compound & symmetry & case & theory & remark & average vibrational quantum for electron capture by a centre of charge +2 [meV] & vertical emission energy for radiative electron capture by the +2 state [eV] \\
\hline
4H-SiC & P6$_3$mc & As interstitial (As$_\text{i}$) & r²SCAN with HSE06 band edges & further charges may be stable & 60 & 1.16 \\